Simulation summary

Within PBEsol+DMFT, the (11-20) face of CaNbB4 (P6/mmm) (film thickness 4.6 Å) is found to have a linear specific heat coefficient γ of 3.846 mJ/(mol K²).

Within PBEsol+DMFT, CoRuPd2Si2 (P-4m2) is found to have a linear specific heat coefficient γ of 31.716 mJ/(mol K²).